Calculated properties

Task: estimate the r²SCAN result for orthorhombic Mn6NdGe6 (Amm2, No. 38).
Answer: unit-cell volume 420.9 Å³ and number of atoms in the cell 26

Q: What does PET-OMat-S+D3(BJ) (machine-learned potential) give for cubic RhTlRb2F6 (Fm-3m, No. 225)?
A: The unit-cell volume (Z = 4) is 765.9 Å³ and the volume per atom is 19.15 Å³.

Task: estimate the r2SCAN+rVV10 result for monoclinic InCuCaTe3 (Cm, No. 8).
Answer: unit-cell volume (Z = 2) 407.9 Å³

Q: What does rVV10 give for trigonal MoCr2S2Se4 (P3m1, No. 156)?
A: The unit-cell volume is 177.8 Å³, the number of formula units Z is 1 and the volume per atom is 19.76 Å³.